Simulation summary

r2SCAN meta-GGA run on K2Zn2Si8O19 (space group No. 5) finished: elastic stiffness C46 = 4.9 GPa
r2SCAN meta-GGA run on Mg3In2 (space group No. 166) finished: elastic stiffness C11 = 63.8 GPa, elastic stiffness C12 = 33.6 GPa, elastic stiffness C13 = 33.4 GPa, elastic stiffness C33 = 78.3 GPa, elastic stiffness C44 = 24.2 GPa, elastic stiffness C14 = -0.2 GPa
r2SCAN meta-GGA run on alpha-PbO2-type GeO2 finished: elastic stiffness C44 = 139 GPa, elastic stiffness C55 = 156 GPa, elastic stiffness C66 = 178 GPa
r²SCAN+rVV10 run on BiSb7Te12 (space group No. 12) finished: elastic stiffness C46 = 10.7 GPa
r2SCAN meta-GGA run on Ba3MgRhO6 (space group R-3c) finished: elastic stiffness C11 = 186 GPa, elastic stiffness C12 = 86.1 GPa, elastic stiffness C13 = 52.9 GPa, elastic stiffness C33 = 215 GPa, elastic stiffness C44 = 38.1 GPa, elastic stiffness C14 = 1.8 GPa
r2SCAN meta-GGA run on Hf2TiPd4P4 (space group No. 6) finished: elastic stiffness C46 = -0.5 GPa
r2SCAN meta-GGA run on BaRhSn5 (space group No. 123) finished: elastic stiffness C11 = 109 GPa, elastic stiffness C12 = 34.5 GPa, elastic stiffness C13 = 40.2 GPa, elastic stiffness C33 = 97.2 GPa, elastic stiffness C44 = 34.3 GPa, elastic stiffness C66 = 40.9 GPa
r2SCAN meta-GGA run on YCuS2 (space group P2/m) finished: elastic stiffness C44 = 46.9 GPa, elastic stiffness C55 = 24.1 GPa, elastic stiffness C66 = 26.7 GPa, elastic stiffness C15 = 10.6 GPa, elastic stiffness C25 = 11.6 GPa, elastic stiffness C35 = 0.0 GPa
r²SCAN+rVV10 run on K2CuVS4 (space group No. 70) finished: elastic stiffness C11 = 95.4 GPa, elastic stiffness C12 = 17.8 GPa, elastic stiffness C13 = 13.6 GPa, elastic stiffness C22 = 37.1 GPa, elastic stiffness C23 = 12.5 GPa, elastic stiffness C33 = 39.8 GPa
r2SCAN meta-GGA run on SrHfSi2O7 (space group No. 5) finished: elastic stiffness C44 = 91.8 GPa, elastic stiffness C55 = 98.6 GPa, elastic stiffness C66 = 55.5 GPa, elastic stiffness C15 = -14.0 GPa, elastic stiffness C25 = 47.6 GPa, elastic stiffness C35 = 22.7 GPa
r²SCAN+U run on maxwellite (NaFe(AsO4)F) finished: elastic stiffness C44 = 29.3 GPa, elastic stiffness C55 = 63.6 GPa, elastic stiffness C66 = 47.0 GPa, elastic stiffness C15 = 25.3 GPa, elastic stiffness C25 = 3.8 GPa, elastic stiffness C35 = -3.4 GPa
r2SCAN meta-GGA run on V8GaC4 (space group No. 12) finished: elastic stiffness C11 = 405 GPa, elastic stiffness C12 = 118 GPa, elastic stiffness C13 = 125 GPa, elastic stiffness C22 = 401 GPa, elastic stiffness C23 = 135 GPa, elastic stiffness C33 = 383 GPa
r2SCAN meta-GGA run on Cu2MnZrS4 (space group No. 121) finished: elastic stiffness C11 = 88.5 GPa, elastic stiffness C12 = 68.7 GPa, elastic stiffness C13 = 64.2 GPa, elastic stiffness C33 = 91.5 GPa, elastic stiffness C44 = 18.3 GPa, elastic stiffness C66 = 28.8 GPa
r2SCAN meta-GGA run on Tb(SeO3)Cl (space group No. 62) finished: elastic stiffness C44 = 19.1 GPa, elastic stiffness C55 = 38.3 GPa, elastic stiffness C66 = 5.6 GPa
r2SCAN meta-GGA run on hexagonal La2O3 (space group P-3m1) finished: elastic stiffness C11 = 212 GPa, elastic stiffness C12 = 127 GPa, elastic stiffness C13 = 85.2 GPa, elastic stiffness C33 = 134 GPa, elastic stiffness C44 = 63.8 GPa, elastic stiffness C14 = 31.2 GPa
r²SCAN+U+rVV10 run on C2H6FeO6 (space group P21/c) finished: elastic stiffness C44 = 15.7 GPa, elastic stiffness C55 = 12.9 GPa, elastic stiffness C66 = 11.4 GPa, elastic stiffness C15 = -6.8 GPa, elastic stiffness C25 = -2.7 GPa, elastic stiffness C35 = 1.4 GPa
r2SCAN meta-GGA run on pseudowollastonite-type BaGeO3 (space group C2/c) finished: elastic stiffness C11 = 84.7 GPa, elastic stiffness C12 = 38.7 GPa, elastic stiffness C13 = 53.3 GPa, elastic stiffness C22 = 84.7 GPa, elastic stiffness C23 = 54.5 GPa, elastic stiffness C33 = 125 GPa
r²SCAN+rVV10 run on C7H13O8N (space group No. 1) finished: elastic stiffness C24 = 6.7 GPa, elastic stiffness C25 = -6.1 GPa, elastic stiffness C26 = -17.4 GPa, elastic stiffness C34 = 4.3 GPa, elastic stiffness C35 = -6.9 GPa, elastic stiffness C36 = -4.7 GPa
r2SCAN meta-GGA run on NiPdB (space group No. 43) finished: elastic stiffness C44 = 28.9 GPa, elastic stiffness C55 = 100 GPa, elastic stiffness C66 = 63.2 GPa
r2SCAN meta-GGA run on La4Mg7Si6 (space group C2/m) finished: elastic stiffness C11 = 127 GPa, elastic stiffness C12 = 34.4 GPa, elastic stiffness C13 = 23.4 GPa, elastic stiffness C22 = 128 GPa, elastic stiffness C23 = 37.6 GPa, elastic stiffness C33 = 121 GPa
r2SCAN meta-GGA run on Al4SnO7 (space group No. 31) finished: elastic stiffness C11 = 128 GPa, elastic stiffness C12 = 36.8 GPa, elastic stiffness C13 = 11.8 GPa, elastic stiffness C22 = 140 GPa, elastic stiffness C23 = 20.0 GPa, elastic stiffness C33 = 90.7 GPa
r²SCAN+rVV10 run on TaWTeSe3 (space group No. 6) finished: elastic stiffness C44 = 13.2 GPa, elastic stiffness C55 = 13.9 GPa, elastic stiffness C66 = 64.6 GPa, elastic stiffness C15 = -3.5 GPa, elastic stiffness C25 = 3.1 GPa, elastic stiffness C35 = -0.1 GPa
r²SCAN+rVV10 run on BaSnS2 (space group No. 14) finished: elastic stiffness C44 = 12.6 GPa, elastic stiffness C55 = 14.2 GPa, elastic stiffness C66 = 14.0 GPa, elastic stiffness C15 = -2.6 GPa, elastic stiffness C25 = -2.5 GPa, elastic stiffness C35 = -12.5 GPa
r2SCAN meta-GGA run on Co25Ni4 (space group No. 217) finished: elastic stiffness C11 = 350 GPa, elastic stiffness C12 = 145 GPa, elastic stiffness C44 = 44.7 GPa